Calculated properties

Pt₂IrMg₃La₃ in #189; DFT-r2SCAN; interband ε2 (3 eV) 11; interband ε2 (5 eV) 7.1
AuScY in #62; DFT-r2SCAN; absorption of a small sphere in water (400 to 700 nm) 20 μm²/μm³; absorption of a small sphere in water (700 to 1350 nm) 5.6 μm²/μm³
GaAl3N4 in R3m, at 4 GPa; G0W0+BSE; refractive index at 589 nm with excitons 2.220
HfTa3C4 in Pm-3m; DFT-r2SCAN; highest mode slope 2.7 cm-1/GPa; highest mode Gruneisen parameter 1.30; least Gruneisen parameter of modes from 50 cm-1 1.3; bulk modulus 315 GPa